Simulation summary

When TmAu2 in I4/mmm is calculated with DFT-r2SCAN, the number of 5d electrons per thulium atom in filled states is 2.3, the centre of gravity of the occupied Tm 5d states with respect to the Fermi energy is -3.17 eV, the number of 5d electrons per gold atom in filled states is 9.6 and the centre of gravity of the occupied Au 5d states with respect to the Fermi energy is -4.95 eV.

When LaBiSe in I4/mmm, #139 is calculated with r2SCAN+rVV10, the number of 5d electrons per lanthanum atom in filled states is 1.8, the number of 4f electrons per lanthanum atom in filled states is 0.2, the centre of gravity of the occupied La 4f states with respect to the Fermi energy is -1.89 eV, the number of 6s electrons per bismuth atom in filled states is 1.7, the centre of gravity of the occupied Bi 6s states with respect to the Fermi energy is -10.77 eV and the number of 6p electrons per bismuth atom in filled states is 3.3.

We ran DFT-r2SCAN on Sr2CuO2Br in R-3m and found that its number of 3d electrons per copper atom in filled states is 9.5, its centre of gravity of the occupied Cu 3d states with respect to the top of the valence band is -1.21 eV, its number of 2p electrons per oxygen atom in filled states is 5.3, its centre of gravity of the occupied O 2p states with respect to the top of the valence band is -2.61 eV, its number of 4p electrons per bromine atom in filled states is 5.7 and its centre of gravity of the occupied Br 4p states with respect to the top of the valence band is -3.42 eV.

When RbAgZn₂Cl₆ in C2/c, #15 is calculated with r2SCAN+rVV10, the number of 3p electrons per chlorine atom in filled states is 5.7 and the centre of gravity of the occupied Cl 3p states with respect to the top of the valence band is -2.30 eV.

We ran DFT-r2SCAN on Mn23B2C4 in Imm2 and found that its number of 3d electrons per manganese atom in filled states is 5.7, its centre of gravity of the occupied Mn 3d states with respect to the Fermi energy is -2.84 eV, its number of 2p electrons per boron atom in filled states is 2.9, its centre of gravity of the occupied B 2p states with respect to the Fermi energy is -4.09 eV, its number of 2p electrons per carbon atom in filled states is 3.6 and its centre of gravity of the occupied C 2p states with respect to the Fermi energy is -5.15 eV.

When Ca₂Ga₅Sn in Cmcm, #63 is calculated with DFT-r2SCAN, the number of 4s electrons per gallium atom in filled states is 1.1, the centre of gravity of the occupied Ga 4s states with respect to the Fermi energy is -6.77 eV, the number of 4p electrons per gallium atom in filled states is 2.3, the centre of gravity of the occupied Ga 4p states with respect to the Fermi energy is -3.60 eV, the number of 5s electrons per tin atom in filled states is 1.3 and the centre of gravity of the occupied Sn 5s states with respect to the Fermi energy is -7.88 eV.

When K3Ba2PuO6 in C2/m is calculated with r2SCAN+U, the number of 5f electrons per plutonium atom in filled states is 4.6, the centre of gravity of the occupied Pu 5f states with respect to the top of the valence band is -1.55 eV, the number of 2p electrons per oxygen atom in filled states is 5.1 and the centre of gravity of the occupied O 2p states with respect to the top of the valence band is -1.76 eV.

When La₄Co₃ in R3̄m, #166 is calculated with DFT-r2SCAN, the number of 5d electrons per lanthanum atom in filled states is 2.4, the centre of gravity of the occupied La 5d states with respect to the Fermi energy is -1.69 eV, the number of 4f electrons per lanthanum atom in filled states is 0.2, the centre of gravity of the occupied La 4f states with respect to the Fermi energy is -1.18 eV, the number of 3d electrons per cobalt atom in filled states is 7.8 and the centre of gravity of the occupied Co 3d states with respect to the Fermi energy is -1.74 eV.

We ran DFT-r2SCAN on Ta6CrRu in I4/mmm and found that its number of 5d electrons per tantalum atom in filled states is 4.0, its centre of gravity of the occupied Ta 5d states with respect to the Fermi energy is -2.12 eV, its number of 3d electrons per chromium atom in filled states is 5.3, its centre of gravity of the occupied Cr 3d states with respect to the Fermi energy is -1.30 eV, its number of 4d electrons per ruthenium atom in filled states is 7.2 and its centre of gravity of the occupied Ru 4d states with respect to the Fermi energy is -3.18 eV.

When Na₃Sr₃GaAs₄ in P6₃mc, #186 is calculated with r2SCAN+rVV10, the number of 4s electrons per gallium atom in filled states is 1.1, the centre of gravity of the occupied Ga 4s states with respect to the top of the valence band is -6.98 eV, the number of 4p electrons per gallium atom in filled states is 2.1, the number of 4s electrons per arsenic atom in filled states is 1.7, the centre of gravity of the occupied As 4s states with respect to the top of the valence band is -9.80 eV and the number of 4p electrons per arsenic atom in filled states is 4.6.

We ran r2SCAN+rVV10 on Pb₃Se₂I₂ in C2/m, #12 and found that its number of 6s electrons per lead atom in filled states is 2.0, its centre of gravity of the occupied Pb 6s states with respect to the top of the valence band is -7.30 eV, its number of 6p electrons per lead atom in filled states is 1.6, its number of 4p electrons per selenium atom in filled states is 4.6, its centre of gravity of the occupied Se 4p states with respect to the top of the valence band is -1.99 eV and its number of 5p electrons per iodine atom in filled states is 5.3.

When Rb₂Rh₂NpS₆ in C2/m, #12 is calculated with DFT-r2SCAN, the number of 4p electrons per rubidium atom in filled states is 6.0, the centre of gravity of the occupied Rb 4p states with respect to the top of the valence band is -11.73 eV, the number of 4d electrons per rhodium atom in filled states is 7.8, the centre of gravity of the occupied Rh 4d states with respect to the top of the valence band is -2.72 eV, the number of 6d electrons per neptunium atom in filled states is 2.3 and the number of 5f electrons per neptunium atom in filled states is 4.0.